r2SCAN with HSE06 band edges gives an O interstitial in Li$_{2}$HfO$_{3}$ (C2/c, No. 15) a zero phonon line (electron capture at charge -1) of 2.55 eV, a relaxation energy (electron capture at charge -1) of 1.76 eV and a mean phonon energy (electron capture at charge -1) of 68 meV. r2SCAN with HSE06 band edges gives a Sr atom occupying a Cs lattice site in CsLiCN$_{2}$ (P2/c, No. 13) a zero phonon line (hole capture at charge 0) of 3.16 eV, a relaxation energy (hole capture at charge 0) of 1.44 eV, a mean phonon energy (hole capture at charge 0) of 34 meV, a classical barrier to nonradiative capture (hole capture at charge 0) of 0.51 eV, an emission peak if radiative (hole capture at charge 0) of 1.72 eV and an emission width at 300 K (hole capture at charge 0) of 0.69 eV. r2SCAN with HSE06 band edges predicts that a Mg atom occupying a Sc lattice site in orthorhombic Sc$_{2}$Mo$_{3}$O$_{12}$ has a zero phonon line (electron capture at charge 0) of 3.91 eV, a relaxation energy (electron capture at charge 0) of 1.00 eV, a mean phonon energy (electron capture at charge 0) of 75 meV, a lower bound on the Huang Rhys factor (electron capture at charge 0) of 13.3, a classical barrier to nonradiative capture (electron capture at charge 0) of 2.12 eV and an emission peak if radiative (electron capture at charge 0) of 2.91 eV. r2SCAN with HSE06 band edges predicts that a S atom occupying an O lattice site in V$_{2}$O$_{3}$(SeO$_{4}$)$_{2}$ (C2/c, No. 15) (frac. coords [0.1, 0.11, 0.62], Wyckoff symbol 8f) (remark: further charges may be stable) has a zero phonon line (electron capture at charge +1) of 1.99 eV, a relaxation energy (electron capture at charge +1) of 0.70 eV, a mean phonon energy (electron capture at charge +1) of 62 meV, a lower bound on the Huang Rhys factor (electron capture at charge +1) of 11.3, a classical barrier to nonradiative capture (electron capture at charge +1) of 0.59 eV and an emission peak if radiative (electron capture at charge +1) of 1.29 eV. DD-RSH-CAM predicts that Hf on Ba's site in tetragonal BaTiO3 (P4mm) (remark: further charges may be stable; By its imaginary polar vibration the perfect crystal would distort at 0 K, and these numbers are for the undistorted form) has a zero phonon line (hole capture at charge +1) of 3.36 eV, a relaxation energy (hole capture at charge +1) of 1.24 eV, a mean phonon energy (hole capture at charge +1) of 79 meV and a lower bound on the Huang Rhys factor (hole capture at charge +1) of 15.7. r2SCAN with HSE06 band edges gives an O atom occupying a F lattice site in YIrF$_{6}$ (R-3, No. 148) (remark: further charges may be stable) a zero phonon line (hole capture at charge -1) of 2.28 eV, a relaxation energy (hole capture at charge -1) of 0.94 eV, a classical barrier to nonradiative capture (hole capture at charge -1) of 0.48 eV and an emission peak if radiative (hole capture at charge -1) of 1.34 eV. r2SCAN with HSE06 band edges predicts that a N atom occupying an O lattice site in Cs$_{3}$Y(PO$_{4}$)$_{2}$ (P2$_{1}$, No. 4) (crystallographic site 2a located at 0.48, 0.8, 0.21) has a zero phonon line (electron capture at charge 0) of 3.34 eV, a relaxation energy (electron capture at charge 0) of 1.34 eV, a mean phonon energy (electron capture at charge 0) of 69 meV, a lower bound on the Huang Rhys factor (electron capture at charge 0) of 19.5 and an emission peak if radiative (electron capture at charge 0) of 2.00 eV. r2SCAN+rVV10 with HSE06 band edges gives a N atom occupying a Se lattice site in beta-GeSe$_{2}$ (P2$_{1}$/c, No. 14) (site multiplicity 4, Wyckoff letter e, coordinates 0.43 0.17 0.4) a zero phonon line (electron capture at charge 0) of 1.62 eV, a relaxation energy (electron capture at charge 0) of 0.41 eV, a mean phonon energy (electron capture at charge 0) of 37 meV, a lower bound on the Huang Rhys factor (electron capture at charge 0) of 11.1, a classical barrier to nonradiative capture (electron capture at charge 0) of 0.92 eV and an emission peak if radiative (electron capture at charge 0) of 1.22 eV. r2SCAN+rVV10 with HSE06 band edges predicts that a vacant In site in InAl$_{4}$Sb$_{5}$ (Imm2, No. 44) (remark: further charges may be stable) has a zero phonon line (hole capture at charge -3) of 0.96 eV, a relaxation energy (hole capture at charge -3) of 0.09 eV, an emission peak if radiative (hole capture at charge -3) of 0.86 eV and an emission width at 300 K (hole capture at charge -3) of 0.16 eV. r2SCAN+rVV10 with HSE06 band edges gives a N atom occupying a S lattice site in LaPS$_{4}$ (I4$_{1}$/acd, No. 142) (on the 32g position, fractional coordinates 0.07, 0.0, 0.84) a zero phonon line (electron capture at charge 0) of 2.63 eV, a relaxation energy (electron capture at charge 0) of 0.70 eV, a mean phonon energy (electron capture at charge 0) of 43 meV, a lower bound on the Huang Rhys factor (electron capture at charge 0) of 16.5, a classical barrier to nonradiative capture (electron capture at charge 0) of 1.32 eV and an emission peak if radiative (electron capture at charge 0) of 1.93 eV. r2SCAN with HSE06 band edges gives a Mg atom occupying an In lattice site in In$_{3}$AlO$_{6}$ (R-3, No. 148) a zero phonon line (electron capture at charge 0) of 2.24 eV, a relaxation energy (electron capture at charge 0) of 1.11 eV, a mean phonon energy (electron capture at charge 0) of 53 meV, a lower bound on the Huang Rhys factor (electron capture at charge 0) of 20.8, a classical barrier to nonradiative capture (electron capture at charge 0) of 0.29 eV and an emission peak if radiative (electron capture at charge 0) of 1.13 eV. r2SCAN with HSE06 band edges predicts that a vacant In site in chalcopyrite AgInS$_{2}$ (I-42d, No. 122) (remark: further charges may be stable) has a zero phonon line (hole capture at charge -1) of 0.75 eV, a relaxation energy (hole capture at charge -1) of 0.14 eV, an emission peak if radiative (hole capture at charge -1) of 0.60 eV and an emission width at 300 K (hole capture at charge -1) of 0.20 eV. DFT-HSE06 gives a N atom occupying an O lattice site in ferroelectric orthorhombic ZrO$_{2}$ (crystallographic site 4a located at 0.13, 0.43, 0.36) (remark: further charges may be stable) a zero phonon line (electron capture at charge 0) of 3.32 eV, a relaxation energy (electron capture at charge 0) of 1.20 eV, a mean phonon energy (electron capture at charge 0) of 55 meV, a lower bound on the Huang Rhys factor (electron capture at charge 0) of 21.8, a classical barrier to nonradiative capture (electron capture at charge 0) of 0.94 eV and an emission peak if radiative (electron capture at charge 0) of 2.12 eV. r2SCAN with HSE06 band edges gives interstitial O in Lu3Ga5O12 (Ia-3d) a zero phonon line (hole capture at charge -2) of 3.18 eV, a relaxation energy (hole capture at charge -2) of 1.43 eV, a mean phonon energy (hole capture at charge -2) of 34 meV, a lower bound on the Huang Rhys factor (hole capture at charge -2) of 41.9, a classical barrier to nonradiative capture (hole capture at charge -2) of 0.54 eV and an emission peak if radiative (hole capture at charge -2) of 1.75 eV. r2SCAN with HSE06 band edges gives F on O's site in berlinite (AlPO4) (P3121) (site 6c at 0.12 0.71 0.27) a zero phonon line (hole capture at charge -1) of 4.41 eV, a relaxation energy (hole capture at charge -1) of 2.29 eV, a mean phonon energy (hole capture at charge -1) of 62 meV, a classical barrier to nonradiative capture (hole capture at charge -1) of 0.49 eV, an emission peak if radiative (hole capture at charge -1) of 2.11 eV and an emission width at 300 K (hole capture at charge -1) of 0.97 eV.